Computed values

trigonal PbTlBaH (P3m1) / r²SCAN+rVV10 / volume 28 Å³ per atom
triclinic SiGeO₄ (P1), ordering with P1 symmetry, 50% of pairs unlike / PBEsol / density 2.896 g/cm³ / mean distance to the nearest neighbour 1.664 Å / lattice constant a 5.136 Å / lattice constant b 8.734 Å / lattice constant c 9.676 Å
tetragonal Cu₂Pd₃MoH (P4/mmm) / r²SCAN / net magnetic moment 0.0 μB per atom
monoclinic thorium tritelluride (P2₁/m), 2D sheet, 1L / r²SCAN+D3(BJ) / cleavage energy 0.3 J/m²
NiAs-type nickel monotelluride (P6₃/mmc) / r²SCAN / density of states within about 0.2 eV of the Fermi level 0.614 states/eV per atom / shear modulus (Hill average) 34.51 GPa / Young's modulus (Hill average) 93.41 GPa / elastic constant C11 168.2 GPa / elastic constant C12 92.29 GPa / elastic constant C13 71.93 GPa
rhombohedral Sb₂SeCl (R3̄m) / r²SCAN+rVV10 / density 4.96 g/cm³ / energy above competing phases 59 meV/atom / cohesive energy 2.84 eV/atom / states at Fermi level 0.04 per eV per atom
Zn2SSe (P3m1), -0.8% biaxial strain in the (0001) plane / PBEsol / volume 20 Å³ per atom
hexagonal W₃VN₄ (P6̄m2) / PET-OMAD-S (machine-learned potential) / lowest optical phonon at the zone centre (negative if imaginary) 74.10 cm⁻¹
tetragonal ditungsten trinitride (I4/mmm) / PBE / net magnetic moment 0.0 μB per atom
trigonal HgBaAsH (P3m1) / r²SCAN, harmonic / ratio of the lowest phonon gap's upper edge to its lower (1 if there is no gap) by r2SCAN 1.18 / top of the phonon spectrum by r2SCAN 1096 cm⁻¹ / lowest optical phonon at Γ (negative if imaginary) by r2SCAN 74 cm⁻¹ / mean frequency of Ba's vibrations by r2SCAN 81 cm⁻¹ / root-mean-square displacement of Ba along one axis at 298 K by r2SCAN 0.114 Å / root-mean-square displacement of Ba along one axis at 0 K by r2SCAN 0.0418 Å
Mo₆InS₈ Chevrel phase / r²SCAN / density 5.65 g/cm³ / energy above competing phases 13 meV/atom / cohesive energy 4.76 eV/atom / states at Fermi level 0.48 per eV per atom
MgAl2SiP4 (I-4) / time-dependent LDA / main peak of electron energy loss by TDDFT 16.6 eV